{"compound": "H₃F₂", "space_group": "P1, No. 1", "system": "at 3 gigapascals", "method": "PET-OMAD-S+D3(BJ) (machine-learned potential)", "lowest zone-center optical phonon frequency (negative if imaginary) [cm-1]": 52.73}
{"compound": "Sc₂Cu₂Sn", "space_group": "Cmmm, No. 65", "method": "DFT-PBEsol", "lowest zone-center optical phonon frequency (negative if imaginary) [cm-1]": 87.38}